Calculated properties

| Crystal | Symmetry | System | Method | Result |
|---|---|---|---|---|
| cubic GaAl<sub>3</sub>P<sub>4</sub> | #215 | aluminum vacancy hopping, ion charge: 3, path: the easiest | r2SCAN on a learned potential's paths | diffusion energy barrier 1.81 eV |
| orthorhombic Al<sub>2</sub>InGaPSb<sub>3</sub> | #38 | - | r²SCAN | frequency of the highest optical mode at Γ in the computed cell 355.0 cm-1; mixing energy relative to In<sub>3</sub>GaPSb<sub>3</sub> and Al<sub>3</sub>GaPSb<sub>3</sub> in the Amm2 structure 21.99 meV atom⁻¹ |
| orthorhombic YMoC<sub>2</sub> | #62 | (100) surface | r²SCAN | specific surface energy 2.12 J m⁻² |
| monoclinic NaCa<sub>2</sub>MnCl<sub>8</sub> | #10 | - | r2SCAN+U+rVV10 | energy above the convex hull 40 meV atom⁻¹; density 2.42 g/cm³ |
| CaGeN<sub>2</sub>(110) [I-42d] grown on KYS<sub>2</sub>(0001) [R-3m] | - | - | r2SCAN+rVV10 | W<sub>sep</sub> 0.63 J m⁻²; closest atomic contact across the interface 2.51 angstrom; interface dipole (ID) 3.04 eV |
| monoclinic Mn<sub>2</sub>TiS<sub>4</sub> | #8 | - | GGA-PBEsol | cell volume per atom 14.1 A^3/atom |
| strontium carbide-II | #15 | (111) surface, terminated by C over Sr | r²SCAN | specific surface energy 0.45 J m⁻² |
| trigonal CdIrTeO<sub>6</sub> | #163 | - | r²SCAN | electron effective mass 2.60 mₑ |